First-principles data

1. Pt5NiCu6 (Immm): rMS-RPBEl (remark: doubtful: a missing or small moment may come from starting with too little spin, or none) density of electronic states g(E) within roughly 0.4 eV on either side of the Fermi level 1.130 states/eV per atom
2. orthorhombic Si2N2O(110)/γ-Bi2MoO6(120) heterojunction: r2SCAN+rVV10 with HSE06 band edges barrier height for holes going from Si2N2O to Bi2MoO6 0.38 eV, barrier height for electrons going from Bi2MoO6 to Si2N2O 3.99 eV
3. Nb3SBr3Cl4 (P3m1, trigonal): r2SCAN+rVV10 band center ε_3p − E_VBM of occupied Cl states -3.83 eV
4. Ca5Pa3N8 (R-3m): DFT-r2SCAN net magnetization 0.026 T, Fermi-level spin polarization 52 %
5. P63/mmc Zr(10-11) on I41/amd HfSiO4(100): r2SCAN+rVV10 minimum distance across the interface d_min 2.29 Å, dipole-induced potential shift at the interface 0.07 eV
6. YSeS (Immm, orthorhombic): r2SCAN + spin-orbit coupling spin splitting ΔEVB 0.00 meV, spin-splitting coefficient αVB 0.00 eV Å, conduction-band spin splitting 0.00 meV, SOC-induced spin-splitting parameter α (conduction band) 0.00 eV Å
7. Ti8MnCu3 (P4/mmm): DFT-r2SCAN ⟨q_Bader⟩(Mn) -0.87 e, ⟨q_Bader⟩(Cu) -1.19 e
8. CoPt12Sn3 (P4/mmm, tetragonal): DFT-r2SCAN maximum spin moment within an atomic sphere 2.46 μ_B